Calculated properties

Calculations on BiAsO$_{3}$ (P2$_{1}$/c) with r2SCAN meta-GGA yield a band gap E$_{g}$ neglecting spin-orbit coupling (r2SCAN) of 3.00 eV. Calculations on C (Fmmm) with r2SCAN+rVV10 yield a density of states at the Fermi energy of 0.008 per eV per atom. With r2SCAN meta-GGA, we obtain for FeNi$_{2}$Pt$_{8}$ (C2/m) a volumetric mass density of 18.2 g/cm^3. With GGA-PBEsol, we obtain for Ni$_{2}$AuCd (P4/mmm) (+1% uniaxial strain along [100]) a lowest Γ-point phonon frequency excluding acoustic modes (imaginary reported as negative) of 80.99 cm^-1. With SevenNet-l3i5 (machine-learned potential), we obtain for CdSc$_{2}$O$_{4}$ (P$\bar{4}$2m) (on the lattice of CdGa2O4) a lowest Γ-point phonon frequency excluding acoustic modes (imaginary reported as negative) of 44.75 cm^-1. With r2SCAN meta-GGA, we obtain for CoAs$_{2}$O$_{6}$ (P$\bar{3}$1m) a G$_{Hill}$ of 85.72 GPa, a Young's modulus (Voigt–Reuss–Hill average) of 220.8 GPa, a C$_{11}$ of 393.5 GPa, a C$_{12}$ of 175.1 GPa, a C$_{13}$ of 78.98 GPa and a C$_{33}$ of 216.3 GPa. With r2SCAN meta-GGA, we obtain for Mn4SnS8 (R-3m) a bulk elastic modulus of 42 GPa. With r2SCAN meta-GGA, we obtain for Ta$_{4}$OsC$_{3}$ (P6$_{3}$/mmc) a volumetric mass density of 15.77 g/cm^3, an E$_{compound}$ − E$_{competing}$ phases of 69 meV per atom, an atomization energy per atom of 8.41 eV/atom and a DOS(E$_{F}$) of 0.44 per eV per atom. With r2SCAN meta-GGA, we obtain for Mg$_{2}$RhCu$_{2}$ (R$\bar{3}$m) a ħω_p (intraband, unscreened) of 5.81 eV, an energy of the lowest plasmon mode of 13.00 eV, a −Re(ε)/Im(ε) at a wavelength of 633 nm of 0.76, an α$_{s}$ (opaque sample) of 34 %, a VLT (10 nm film) of 32 % and a hyperbolic spectral bandwidth Δ(ħω) of 0.00 eV. Calculations on TlFeO(CO3) (P21/c, no. 14) with r2SCAN+U yield a highest magnetic moment on any atom of 3.88 μ_B, a μ$_{0M}$ of 0.00 T and an energy of the lowest non-ferromagnetic order relative to the ferromagnetic state of -157 meV per magnetic atom. Calculations on OsSb$_{3}$ (Im$\bar{3}$) with anisotropic Eliashberg theory in PBEsol, with spin-orbit coupling yield a T$_{c}$ (anisotropic Eliashberg + SOC) of 7.5 K. Calculations on Ag$_{2}$Mn$_{3}$Cl$_{8}$ (R$\bar{3}$m) with r2SCAN+U yield an Ag 4d orbital occupancy per atom of 9.9, a mean energy of the filled silver 4d states measured from the valence band edge of -1.52 eV, a Mn 3d orbital occupancy per atom of 5.2, a mean energy of the filled manganese 3d states measured from the valence band edge of -3.08 eV, a Cl 3p orbital occupancy per atom of 5.6 and a mean energy of the filled chlorine 3p states measured from the valence band edge of -2.80 eV. Calculations on Rh$_{2}$CuAl$_{3}$ (P4/mmm) with r2SCAN meta-GGA yield a σ$_{abs}$/V for a small spherical nanoparticle in water at λ = 400–700 nm of 21 μm²/μm³ and a σ$_{abs}$/V for a small spherical nanoparticle in water at λ = 700–1350 nm of 4.0 μm²/μm³. With PBEsol+U, we obtain for Hg$_{4}$Zn$_{2}$S$_{3}$Se$_{3}$ (P3m1) (-2.25% biaxial strain in the (0001) plane) an E$_{strained}$ − E$_{unstrained}$ of 7.292 meV per atom and a ⟨σ$_{∥}$⟩ (tension positive) of -2.046 GPa. With r2SCAN meta-GGA, we obtain for PdPt6Zn5 (Immm) a mean Bader charge on palladium atoms of -0.05 e, a mean Bader charge on platinum atoms of -0.56 e and a mean Bader charge on zinc atoms of 0.69 e. With r2SCAN meta-GGA, we obtain for Cs$_{2}$SrI$_{4}$ (I4/mmm) a bulk elastic modulus of 11 GPa.